First-principles data

compound; space group; theory; result
BaCaAsBr; R-3m; LAK; "volume of the conventional unit cell (hexagonal axes) 859.8 Å³; number of atoms in the cell 24; volume per atom 35.83 Å³"
BaZrTi₂O₇ (barium zirconium titanium oxide); C2, no. 5; DFT-PBEsol; volume of the conventional unit cell (Z = 2) 332.8 Å³
RbK₃Na₂Br₆ (rubidium potassium sodium bromide); C2/m, no. 12; r2SCAN+rVV10; "volume of the conventional unit cell 786.7 Å³; number of formula units Z 2; volume per atom 32.78 Å³"
intermetallic TaPt; P4/nmm, no. 129; DFT-r2SCAN; "volume of the conventional unit cell 66.81 Å³; number of formula units Z 2; volume per atom 16.70 Å³"
CsCuCl₃ (cesium copper chloride); C2/c, no. 15; r2SCAN+U+rVV10; "volume of the conventional unit cell 526.0 Å³; number of atoms in the cell 20"
AuGaBi2; P4/mmm; vdW-DF-cx; "volume of the conventional unit cell 96.93 Å³; number of atoms in the cell 4; volume per atom 24.23 Å³"
BaPbTaNbO₆; I4/mmm, no. 139; DFT-PBEsol; volume of the conventional unit cell (40 atoms) 534.3 Å³
MgZnGaPN₄; Pc, no. 7; r2SCAN+D3(BJ)-ATM; "volume of the conventional unit cell 171.3 Å³; number of formula units Z 2; volume per atom 10.71 Å³"
C₃H₂₀N₄Se₁₀; Fmm2, no. 42; r2SCAN+D3(BJ); volume of the conventional unit cell (148 atoms) 2282 Å³
TaW4Mo4; I4/mmm; DFT-PBEsol; "volume of the conventional unit cell 282.6 Å³; number of formula units Z 2"
K₃Cr₂O₄F₄; C2, no. 5; r2SCAN+U; volume of the conventional unit cell (Z = 2) 473.7 Å³
intermetallic AuBi; P6₃/mmc, no. 194; DFT-PBEsol; "volume of the conventional unit cell 100.0 Å³; number of formula units Z 2"
cubic KCdF3; Pm-3m; DFT-PBEsol; volume of the conventional unit cell (Z = 1) 85.01 Å³
InTe; P-6m2; SevenNet-0+D3(BJ) (machine-learned potential); "volume of the conventional unit cell 282.9 Å³; number of atoms in the cell 8; volume per atom 35.37 Å³"
InGaAlAs3; P3m1; PET-MAD-S 1.6+D3(BJ) (machine-learned potential); volume of the conventional unit cell (Z = 1) 145.9 Å³
zinc-blende CdS; -; SevenNet-l3i5 (machine-learned potential); "volume of the conventional unit cell 209.6 Å³; number of atoms in the cell 8; volume per atom 26.20 Å³"